Computed values

Q: What does HSE06 hybrid DFT give for the N_Se-V_Zn complex in zinc-blende ZnSe (remark: the host may rearrange around N_Se–v_Zn(+1); N_Se–v_Zn can rearrange into a lower defect; the host may rearrange around v_Zn(+1))?
A: The pair binding energy for Fermi level at the valence band maximum (energy cost of separating the pair) is 1.59 eV.

Q: What does HSE06 hybrid DFT give for the Al_Ga-As_N complex in wurtzite gallium nitride [P6_3mc]?
A: The pair binding energy for Fermi level at the valence band maximum (energy cost of separating the pair) is -0.14 eV, the pair binding energy for Fermi level in the middle of the gap (energy cost of separating the pair) is -0.22 eV, the pair binding energy for Fermi level at the conduction band minimum (energy cost of separating the pair) is -0.22 eV and the pair binding energy for neutral pair from neutral constituents (energy cost of separating the pair) is -0.22 eV.

Task: estimate the PBE0 result for Hf on Al's site next to Hf on Al's site in theta-Al2O3 [C2/m].
Answer: pair binding energy for Hf_Al[+1] + Hf_Al[+1] -> (Hf_Al-Hf_Al)[+2] (energy cost of separating the pair) -0.40 eV, pair binding energy for Hf_Al[0] + Hf_Al[+1] -> (Hf_Al-Hf_Al)[+1] (energy cost of separating the pair) 0.52 eV and pair binding energy for Hf_Al[0] + Hf_Al[0] -> (Hf_Al-Hf_Al)[0] (energy cost of separating the pair) 0.96 eV

Q: What does HSE06 hybrid DFT give for Si on Hf's site next to a vacancy of Hf in monoclinic HfO2 [P21/c] (remark: Si_Hf–v_Hf can rearrange into a lower defect)?
A: The pair binding energy for Si_Hf[0] + V_Hf[−3] -> (Si_Hf-V_Hf)[−3] (energy cost of separating the pair) is 2.25 eV.

Q: What does HSE06 hybrid DFT give for the Ge_Si-P_Si complex in 4H-silicon carbide?
A: The pair binding energy for Ge_Si[0] + P_Si[+1] -> (Ge_Si-P_Si)[+1] (energy cost of separating the pair) is 0.03 eV.

Q: What does HSE06 hybrid DFT give for the Nb_Zr-Y_Zr complex in monoclinic zirconia [P2_1/c] (remark: the host may rearrange around Y_Zr(+1))?
A: The pair binding energy for Fermi level at the host's own trapped hole's level (energy cost of separating the pair) is 0.01 eV.

Task: estimate the HSE06 hybrid DFT result for the F_O-O_i complex in hexagonal lanthanum oxide (remark: the host may rearrange around F_O–O_i(-3)).
Answer: pair binding energy for Fermi level at the conduction band minimum (energy cost of separating the pair) 1.07 eV

Task: estimate the HSE06 hybrid DFT result for Zn on In's site next to a vacancy of In in bixbyite In2O3 [Ia-3] (remark: Zn_In–v_In(-4) may not be converged).
Answer: pair binding energy for Zn_In[−1] + V_In[−3] -> (Zn_In-V_In)[−4] (energy cost of separating the pair) -0.94 eV

Task: estimate the HSE06 hybrid DFT result for the C_N-Mg_Si complex in beta-silicon nitride (remark: C_N–Mg_Si(+3) can rearrange into a lower defect; C_N–Mg_Si can rearrange into a lower defect).
Answer: pair binding energy for C_N[+1] + Mg_Si[0] + 2 h⁺ -> (C_N-Mg_Si)[+3] (energy cost of separating the pair) 1.48 eV

Q: What does HSE06 hybrid DFT give for the Y_Hf-Y_Zr complex in HZO (HfZrO4) [Pc] (ordered alloy phase) (remark: the host may rearrange around Y_Hf–Y_Zr(+2); the host may rearrange around Y_Hf(+1); the host may rearrange around Y_Zr(+1))?
A: The pair binding energy for Y_Hf[+1] + Y_Zr[+1] -> (Y_Hf-Y_Zr)[+2] (energy cost of separating the pair) is 0.62 eV.

Task: estimate the r2SCAN meta-GGA result for the Ga_Mg-H_i complex in rock-salt magnesium oxide.
Answer: pair binding energy for Ga_Mg[+1] + H_i[+1] -> (Ga_Mg-H_i)[+2] (energy cost of separating the pair) -0.35 eV, pair binding energy for Ga_Mg[+1] + H_i[−1] -> (Ga_Mg-H_i)[0] (energy cost of separating the pair) 1.15 eV and pair binding energy for Ga_Mg[−1] + H_i[−1] -> (Ga_Mg-H_i)[−2] (energy cost of separating the pair) 0.04 eV

Q: What does PBE0 give for the B_Al-Be_Al complex in wurtzite aluminum nitride [P6_3mc]?
A: The pair binding energy for B_Al[0] + Be_Al[0] -> (B_Al-Be_Al)[0] (energy cost of separating the pair) is 0.50 eV and the pair binding energy for B_Al[0] + Be_Al[−1] -> (B_Al-Be_Al)[−1] (energy cost of separating the pair) is 0.00 eV.

Task: estimate the HSE06 hybrid DFT result for Be on Ga's site next to Si on As's site in zinc-blende GaAs [F-43m].
Answer: pair binding energy for Be_Ga[−1] + Si_As[−1] + 2 h⁺ -> (Be_Ga-Si_As)[0] (energy cost of separating the pair) -0.07 eV, pair binding energy for Be_Ga[−1] + Si_As[−1] + h⁺ -> (Be_Ga-Si_As)[−1] (energy cost of separating the pair) -0.19 eV and pair binding energy for Be_Ga[−1] + Si_As[−1] -> (Be_Ga-Si_As)[−2] (energy cost of separating the pair) -0.58 eV

Task: estimate the PBE0 result for the C_Si-F_O complex in quartz (silica) [P3_221] (remark: the host may rearrange around F_O(0)).
Answer: pair binding energy for C_Si[0] + F_O[0] -> (C_Si-F_O)[0] (energy cost of separating the pair) 2.48 eV

Task: estimate the HSE06 hybrid DFT result for Bi on Si's site next to S on Si's site in diamond cubic Si [Fd-3m].
Answer: pair binding energy for Fermi level at the valence band maximum (energy cost of separating the pair) -0.09 eV, pair binding energy for Fermi level in the middle of the gap (energy cost of separating the pair) 1.02 eV, pair binding energy for Fermi level at the conduction band minimum (energy cost of separating the pair) 1.41 eV and pair binding energy for neutral pair from neutral constituents (energy cost of separating the pair) 1.41 eV

Task: estimate the r2SCAN meta-GGA result for the W_In-H_i complex in IGZO (InGaZnO4) [P2/m] (ordered alloy phase).
Answer: pair binding energy for W_In[+2] + H_i[+1] -> (W_In-H_i)[+3] (energy cost of separating the pair) -0.43 eV and pair binding energy for W_In[+1] + H_i[+1] -> (W_In-H_i)[+2] (energy cost of separating the pair) -0.20 eV